1. popovite (Cu₅O₁₀As₂): r²SCAN+U (remark: without scattering by spins) lattice thermal conductivity along the a axis at 300 K from the Boltzmann transport equation with r2SCAN+U 3.56 W/mK, b-axis lattice thermal conductivity κl at T = 300 K from Boltzmann transport theory at the r²SCAN+U level 2.54 W/mK, lattice thermal conductivity along the c axis at 300 K (BTE, r2SCAN+U) 2.61 W/mK, phonon thermal conductivity κph in the direction where it is highest, from the Boltzmann equation with r2SCAN+U at 300 K 4.14 W/mK, average lattice thermal conductivity of the isotopically pure crystal at 300 K (BTE, r2SCAN+U) 2.78 W/mK